Calculated properties

[r2SCAN+rVV10] orthorhombic GaAl4Ge3Te4 (#31): exfoliation energy (E_exf) = 16.0 meV Å⁻², exfoliation energy excluding the vdW contribution = 3.7 meV Å⁻²
[r2SCAN+rVV10] rhombohedral Li2TcI6 (#148): exfoliation energy (E_exf) = 13.6 meV Å⁻²
[r2SCAN+rVV10] orthorhombic LuSCl (#59), orbitals: Cl Lu S: exfoliation energy (E_exf) = 14.5 meV Å⁻², Cl s contribution to the monolayer valence band maximum = 0.0 %, Cl p-orbital character of the VBM in the freestanding monolayer = 10 %, Lu s contribution to the monolayer valence band maximum = 0.0 %, contribution of lutetium d orbitals to the top of the valence band of an isolated single layer = 6 %, share of Lu f at the top of a free layer's filled states = 3 %
[rev-vdW-DF2] triclinic HgPSe2S (#2): exfoliation energy (E_exf) = 16.3 meV Å⁻²
[r2SCAN+rVV10] orthorhombic NaOH (#36): exfoliation energy (E_exf) = 26.1 meV Å⁻²
[r2SCAN+rVV10] tetragonal BiN (#129): exfoliation energy (E_exf) = 29.1 meV Å⁻²
[optB86b-vdW] monoclinic Sn2P2Se6 (#12): exfoliation energy (E_exf) = 20.8 meV Å⁻²
[r2SCAN+D4] monoclinic AuOBr (#14): exfoliation energy (E_exf) = 18.2 meV Å⁻², E_vac − E_CBM of the isolated layer = 6.60 eV
[optB86b-vdW] PbFCl-type PbIF: exfoliation energy (E_exf) = 18.7 meV Å⁻², single-layer E_vac − E_VBM (E_vac − EF for a metal) = 6.65 eV, net sheet magnetisation of a free-standing layer = 0 μB per nm², computed monolayer Eg,dir − Eg = 0.44 eV, computed Eg(monolayer) − Eg(bulk) = 0.52 eV
[r2SCAN+rVV10] rhombohedral BiHfTaS6 (#146): exfoliation energy (E_exf) = 18.1 meV Å⁻²
[r2SCAN+rVV10] rhombohedral GdHBr (#166): exfoliation energy (E_exf) = 14.4 meV Å⁻²
[r2SCAN+D4] BOF (Pca21): exfoliation energy (E_exf) = 10.2 meV Å⁻²